Calculated properties

Zn3Mn2MgS2Se4 (space group Cm) was studied in DFT-r2SCAN (remark: another spin order may be lower), where its magnetic moment equals 10.00 μB/formula unit.

Within DFT-r2SCAN, LiZnSc7Ge4Mo12S42 (space group P3) is found to have a magnetic moment of 0.00 μB/formula unit.

MnCs2Br4 (space group I4/mmm) was studied in DD-RSH-CAM (remark: not the ground state), where its magnetic moment equals 5.00 μB/formula unit.

Rh2MnSc (space group P4/mmm) was studied in DFT-PBEsol, where its magnetic moment equals 4.30 μB/formula unit.

Within DFT-PBEsol, Ni5Fe4 (space group I4/mmm) is found to have a magnetic moment of 13.68 μB/formula unit.

SrCaSnSiO4I2 (space group P-1) was studied in DFT-r2SCAN, where its magnetic moment equals 0.00 μB/formula unit.

huntite-type YAl3B4O12 was studied in r²SCAN+rVV10, where its magnetic moment equals 0.00 μB/formula unit.

SnMnF4 (space group P-1) was studied in r²SCAN+U, where its magnetic moment equals 0.00 μB/formula unit.